{"formula": "TlTaF6", "sg": "Fm-3m", "xc": "r2SCAN", "volume of the unit cell (32 atoms) [Å³]": 838.7, "volume per atom [Å³]": 26.21}
{"formula": "B1 ZrN", "xc": "CHGNet 0.3.0 (machine-learned potential)", "volume of the unit cell [Å³]": 98.27, "number of atoms in the cell": 8}
{"formula": "beta-Zn2V2O7", "xc": "PBEsol", "volume of the unit cell (Z = 2) [Å³]": 264.0}
{"formula": "Zn4SeS3", "sg": "P-43m", "xc": "r²SCAN+rVV10", "volume of the unit cell [Å³]": 160.7, "number of formula units Z": 1}
{"formula": "CaSO4", "sg": "F-43m", "xc": "PBEsol+D3(BJ)", "volume of the unit cell (Z = 4) [Å³]": 604.2}
{"formula": "WTiRu2O8", "sg": "P2/m", "xc": "PBE", "volume of the unit cell [Å³]": 131.3, "number of formula units Z": 1}
{"formula": "TaFe3B2", "sg": "P6/mmm", "xc": "r2SCAN", "volume of the unit cell (Z = 1) [Å³]": 61.26, "volume per atom [Å³]": 10.21}
{"formula": "SiGe", "sg": "Imm2", "xc": "GFN1-xTB (tight binding)", "volume of the unit cell [Å³]": 194.3, "number of atoms in the cell": 8, "volume per atom [Å³]": 24.29}
{"formula": "Nb2Ru3Co", "sg": "R-3m", "xc": "PBEsol", "volume of the unit cell (hexagonal axes) [Å³]": 260.2, "number of atoms in the cell": 18}
{"formula": "Y2Hg2In", "sg": "P4/mbm", "xc": "PBEsol", "volume of the unit cell [Å³]": 246.6, "number of formula units Z": 2}
{"formula": "Pb5SnS4Se2", "sg": "P-3m1", "xc": "r2SCAN", "volume of the unit cell (12 atoms) [Å³]": 326.7, "volume per atom [Å³]": 27.22}
{"formula": "Hg4SeS3", "sg": "P-43m", "xc": "LDA", "volume of the unit cell [Å³]": 204.7, "number of formula units Z": 1}
{"formula": "Sr5MgN2Sb2", "sg": "I4/mmm", "xc": "PET-OMat-S+D3(BJ) (machine-learned potential)", "volume of the unit cell [Å³]": 505.8, "number of atoms in the cell": 20, "volume per atom [Å³]": 25.29}
{"formula": "FeCo4Pd3Pt3Cu", "sg": "Pm", "xc": "HISS", "remark": "doubtful: the cell isn't fully relaxed", "volume of the unit cell [Å³]": 170.3, "number of formula units Z": 1, "volume per atom [Å³]": 14.19}
{"formula": "InSi2N3", "sg": "Cmc21", "xc": "r2SCAN", "volume of the unit cell [Å³]": 275.3, "number of formula units Z": 4, "volume per atom [Å³]": 11.47}
{"formula": "W3MoO12", "sg": "P4/mmm", "xc": "SevenNet-l3i5 (machine-learned potential)", "volume of the unit cell [Å³]": 229.9, "number of atoms in the cell": 16, "volume per atom [Å³]": 14.37}
{"formula": "SrSeO3", "sg": "P2_1/c", "xc": "PBE", "volume of the unit cell (20 atoms) [Å³]": 335.4}
{"formula": "cubic LaAlO3", "sg": "Pm-3m", "xc": "MS2", "volume of the unit cell (Z = 1) [Å³]": 53.74}
{"formula": "CsErZnTe3", "sg": "Cmcm", "xc": "HSE06", "volume of the unit cell [Å³]": 881.8, "number of atoms in the cell": 24}
{"formula": "MgZnTe2", "sg": "I-42d", "xc": "HSEsol", "volume of the unit cell (16 atoms) [Å³]": 487.2}
{"formula": "KCo2Se3", "sg": "P2_1/m", "xc": "r²SCANh", "volume of the unit cell [Å³]": 272.3, "number of formula units Z": 2}
{"formula": "Nb4WSe10", "sg": "R3m", "xc": "r²SCAN+rVV10", "volume of the unit cell (hexagonal axes) [Å³]": 982.3, "number of formula units Z": 3, "volume per atom [Å³]": 21.83}
{"formula": "Zr3Mo5", "sg": "Im-3m", "xc": "r2SCAN", "volume of the unit cell (16 atoms) [Å³]": 282.6, "volume per atom [Å³]": 17.66}
{"formula": "C49 ZrSi2", "xc": "SevenNet-0 (machine-learned potential)", "volume of the unit cell (Z = 4) [Å³]": 202.8, "volume per atom [Å³]": 16.90}
{"formula": "RbLi2ScSb2", "sg": "P-3m1", "xc": "SG4", "volume of the unit cell [Å³]": 157.9, "number of atoms in the cell": 6, "volume per atom [Å³]": 26.32}
{"formula": "Sc2Hf2Sn2N", "sg": "I4/mmm", "xc": "r2SCAN", "volume of the unit cell (Z = 2) [Å³]": 285.7}
{"formula": "Mg3Ir2RhAl3", "sg": "P-62m", "xc": "r2SCAN", "volume of the unit cell [Å³]": 138.8, "number of formula units Z": 1, "volume per atom [Å³]": 15.43}
{"formula": "Sc5Pd4Al", "sg": "P4/mmm", "xc": "PET-OMat-S (machine-learned potential)", "volume of the unit cell (Z = 1) [Å³]": 185.0}
{"formula": "BiVSbO6", "sg": "C2/c", "xc": "r²SCAN+U", "volume of the unit cell [Å³]": 464.4, "number of formula units Z": 4, "volume per atom [Å³]": 12.90}
{"formula": "AgIn", "sg": "P21/m", "xc": "PBEsol", "volume of the unit cell [Å³]": 81.21, "number of atoms in the cell": 4, "volume per atom [Å³]": 20.30}
{"formula": "CoP2", "sg": "P2_1/c", "xc": "HSEsol", "volume of the unit cell (Z = 4) [Å³]": 148.6}
{"formula": "Al4TeSeS2", "sg": "P3m1", "xc": "PBE+D3", "volume of the unit cell (8 atoms) [Å³]": 199.0}